formula	space group	method	net spin magnetisation including spin-orbit coupling [μB per formula unit]
Pu₃KCs₄O₁₂	I4/m	r²SCAN+U	4.67
Ni15Zn4Sn	P4/mmm	r2SCAN	6.38
AlPt₃O₈	R3̄m	r²SCAN+rVV10	0.81
Rb4U3O10	Cmmm	r²SCAN+U	0.94
SnCa₂SrN	P4/mmm	r²SCAN+rVV10	0.33
ZnPt₂Pd₈	C2/m	r2SCAN	0.00
La4Pt2In	Pbam	r2SCAN	0.88
PaFe₂MgO₆	R3	r²SCAN+U	1.00
Pt₆Ni₃LaCa₂	R3̄m	r2SCAN	1.64
In₂Ti₃Hf₃	Pmmm	r2SCAN	0.79
BiRh₄Sr₂As₃	P4̄m2	r2SCAN	0.49
PtY₈As₃Se₄	R3̄m	r2SCAN	0.32